BaSbF7 (space group #2) was studied in r²SCAN shifted to the HSE06 gap, where its n(0) equals 1.50, its high-frequency dielectric constant equals 2.24, its refractive index n (λ = 589 nm) equals 1.51, its optical birefringence (λ → ∞) equals 0.021, its Δn at 589 nm equals 0.022 and its Abbe's number equals 85.